DFT results

Na2Se2 (sodium diselenide) [P63/mmc], hole-type charge carriers; r²SCAN+SOC (remark: The undoped crystal's own electrons and holes change the coefficient by 10 μV/K or more up to 10¹⁸ per cm³ at 600 K and up to 10¹⁹ at 900 K, and the second set's often at heavier doping and lower temperature too. Those values, of which some even have their sign reversed, hang on the gap, and on giving electrons and holes the same relaxation time. r2SCAN usually makes a gap too narrow. HSE06 gives these bands a gap of 1.27 eV); maximum S²σ/τ at room temperature for abs(S) ≥ 100 μV/K 13 ×10¹⁰ W/(m K² s)
Cu4Au3Al [P4/mmm]; r2SCAN meta-GGA; free-carrier plasma energy without interband screening 6.84 eV; minimum unscreened plasma energy over polarizations 5.95 eV; plasmonic quality factor −ε1/ε2 at 633 nm 1.5; solar energy absorption of an opaque layer 22 %; T_lum (film thickness 10 nm) 34 %; width of the photon-energy range with hyperbolic dispersion 0.00 eV
ordered Zr0.5Ti0.5O2 [P21212]; r2SCAN meta-GGA; electron effective mass along a 3.0 mₑ; electron effective mass along [010] 5.6 mₑ; conduction-band effective mass along c 17 mₑ
KTlPu2Cl8 [P2/m]; r²SCAN+rVV10; energy above hull (E_hull) 50 meV atom⁻¹; cohesive energy (E_coh) 4.01 eV/atom; ρ_calc 5.03 g cm⁻³
Ti2Pd2Co2ZnAl [P-4m2]; HSE06 hybrid DFT; theoretical band gap 0.00 eV
SnPAsO6 [P312]; SOGGA; min. optical phonon freq. at Γ (imag. as negative) 68.99 cm⁻¹
NaLa2InTe4 [P2/m]; r2SCAN meta-GGA; hole conductivity effective mass (directional harmonic mean) 0.271 mₑ
La2Al2Si [Cmcm]; r2SCAN meta-GGA (remark: metallic, and in good metals electrons carry most of the heat); B/G ratio 1.44; P-wave velocity VP 5.31 km/s; transverse sound velocity 3.19 km/s; average elastic wave velocity vm 3.53 km/s; Debye temperature θD 356 K; minimum phonon thermal conductivity 0.75 W/mK
Sn3W(PO4)6 [R3]; r2SCAN meta-GGA; elastic tensor component C15 -1.4 GPa
LaCuGa [P-6m2]; r2SCAN meta-GGA; theoretical band gap 0.00 eV
Cs2Bi2Al2O7 [P-3m1]; r2SCAN meta-GGA; energy above hull (E_hull) 0.0 meV atom⁻¹; cohesive energy (E_coh) 4.75 eV/atom; ρ_calc 5.41 g cm⁻³; formation enthalpy with spin-orbit coupling -2.155 eV/atom
Hf4ZnAlN2 [P-6m2]; LDA (VWN); density of states within about 0.2 eV of the Fermi energy 0.304 states/eV per atom
Ca4GaSn3 [Pmm2]; r2SCAN meta-GGA; Ga–Sn nearest-neighbor distance 2.80 angstrom; closest Sn–Sn contact distance 2.89 angstrom; Ca–Ga nearest-neighbor distance 3.16 angstrom; Ca–Sn nearest-neighbor distance 3.23 angstrom
BaNi3Sn2 [P63/mmc]; r2SCAN meta-GGA; spectral reflectance R(λ) at 450 nm 37 %; spectral reflectance R(λ) at 550 nm 43 %; spectral reflectance R(λ) at 633 nm 46 %; spectral reflectance R(λ) at 650 nm 47 %
cubic Na(110) on top of cubic ScPtSb(110); r²SCAN+rVV10 (remark: this method failed a lab check: work of separation); W_sep 1.16 J/m²
HgSH [P21/c]; HSE06 hybrid DFT; theoretical band gap 2.45 eV